Ir2Mg4Sr [No. 136]
functional: DFT (r2SCAN)
unscreened Drude plasma energy: 4.01 eV
energy of the lowest-lying plasmon: 8.08 eV
localized surface plasmon resonance quality factor −ε_1/ε_2 at 633 nm: 0.19
total solar absorptance of an opaque surface: 40 %
luminous transmittance of a 10 nm thick film: 25 %
hyperbolic bandwidth: 0.00 eV

V3MoRu [C2/m]
functional: DFT (r2SCAN)
unscreened Drude plasma energy: 5.22 eV
lowest of the three principal unscreened plasma energies: 5.05 eV
energy of the lowest-lying plasmon: 10.79 eV
total solar absorptance of an opaque surface: 35 %
luminous transmittance of a 10 nm thick film: 12 %
hyperbolic bandwidth: 0.00 eV

PdRhZrMg [No. 216]
functional: DFT (r2SCAN)
unscreened Drude plasma energy: 5.27 eV
energy of the lowest-lying plasmon: 12.89 eV
total solar absorptance of an opaque surface: 41 %
luminous transmittance of a 10 nm thick film: 36 %
mean interband ε″ (800–2500 nm): 33

Ga6YCa5 [No. 71]
functional: DFT (r2SCAN)
unscreened Drude plasma energy: 4.79 eV
lowest of the three principal unscreened plasma energies: 4.51 eV
energy of the lowest-lying plasmon: 11.48 eV
localized surface plasmon resonance quality factor −ε_1/ε_2 at 633 nm: 0.37
total solar absorptance of an opaque surface: 35 %
luminous transmittance of a 10 nm thick film: 27 %

NiP (nickel monophosphide) [No. 61]
functional: DFT (r2SCAN)
unscreened Drude plasma energy: 2.59 eV
lowest of the three principal unscreened plasma energies: 2.34 eV
energy of the lowest-lying plasmon: 21.53 eV
total solar absorptance of an opaque surface: 44 %
luminous transmittance of a 10 nm thick film: 23 %
hyperbolic bandwidth: 0.00 eV

Pd3ZrSc2 [No. 65]
functional: DFT (r2SCAN)
unscreened Drude plasma energy: 5.61 eV
lowest of the three principal unscreened plasma energies: 5.03 eV
energy of the lowest-lying plasmon: 11.12 eV
localized surface plasmon resonance quality factor −ε_1/ε_2 at 633 nm: 0.92
total solar absorptance of an opaque surface: 38 %
luminous transmittance of a 10 nm thick film: 58 %

Y5AuTe4 [I4/m]
functional: r²SCAN+rVV10
unscreened Drude plasma energy: 1.67 eV
lowest of the three principal unscreened plasma energies: 1.44 eV
energy of the lowest-lying plasmon: 15.50 eV
total solar absorptance of an opaque surface: 58 %
luminous transmittance of a 10 nm thick film: 53 %
hyperbolic bandwidth: 0.00 eV

NiAs-type AlAs [P63/mmc]
functional: DFT (r2SCAN)
unscreened Drude plasma energy: 3.66 eV
lowest of the three principal unscreened plasma energies: 3.37 eV
total solar absorptance of an opaque surface: 53 %
luminous transmittance of a 10 nm thick film: 13 %
mean interband ε″ (800–2500 nm): 2.5